Computed values

Crystal & Symmetry & System & Theory & Remark & E$_{f}$ [eV atom⁻¹] \\
\hline
hexagonal Pt$_{2}$InSb & P-6m2 & - & r2SCAN meta-GGA & - & -0.57 \\
triclinic Pd$_{5}$Pt$_{2}$Ag$_{2}$ & P-1 & - & r2SCAN meta-GGA & - & -0.03 \\
Ti2VCl6 & C2/m & - & r²SCAN+U+rVV10 & - & -1.79 \\
TbMn2Si2 & I4/mmm & - & r2SCAN meta-GGA & - & -0.64 \\
zircon-type LuVO4 & I41/amd & - & revPBE & - & -2.85 \\
rhombohedral SrNiAuAg & R3m & - & r2SCAN meta-GGA & - & -0.20 \\
monoclinic TiVSe$_{4}$ & P2/m & - & r²SCAN+rVV10 & - & -1.07 \\
hexagonal LiBa$_{2}$CuSb$_{2}$ & P-6m2 & - & DFT (PBEsol) & - & -0.82 \\
CuAuTe & C2/m & - & r²SCAN+rVV10 & - & 0.02 \\
cubic TiFePtAl & F-43m & - & r2SCAN meta-GGA & - & -0.76 \\
Y4Ni3Sn & Pmm2 & - & r2SCAN meta-GGA & - & -0.44 \\
monoclinic Pd$_{3}$Pt$_{3}$Ge$_{8}$ & P2/m & P2/m order with 0% unlike pairs & PET-OMat-S (machine-learned potential) & - & -0.34 \\
tetragonal Na$_{2}$AlH$_{5}$ & P4/mmm & - & RPA@r²SCAN & - & -0.23 \\
hexagonal MnFe & P-6m2 & - & PET-OMat-S (machine-learned potential) & - & 0.00 \\
PuInNa$_2$I$_6$ & R3 & - & r²SCAN+U & - & -1.27 \\
tetragonal Rb$_{2}$SeCl$_{4}$I$_{2}$ & I4/mmm & - & DFT (PBEsol) & - & -1.09 \\
tetragonal BeZnSn$_{2}$As$_{4}$ & I-4 & - & HSE06 hybrid DFT & - & -0.24 \\
hexagonal Co$_{4}$Fe$_{3}$Ni & P-6m2 & - & WC & doubtful: it includes the strain energy of another functional's geometry & 0.06 \\
AgAlSe2 & P3m1 & - & r2SCAN meta-GGA & - & -0.64 \\
C16H8F2N2O2 & P21/c & - & r²SCAN+rVV10 & - & -0.23 \\
monoclinic Ta$_{2}$VCN$_{2}$ & Pm & - & PET-OMAD-S (machine-learned potential) & - & -0.86 \\
monoclinic CsRb$_{4}$F$_{5}$ & C2/m & - & r2SCAN meta-GGA & - & -2.86 \\
V2PdGa & P4/mmm & - & MS-PBEl & - & -0.36 \\
hexagonal Nb$_{2}$Cu$_{3}$Al & P6$_{3}$/mmc & - & r2SCAN meta-GGA & - & -0.15 \\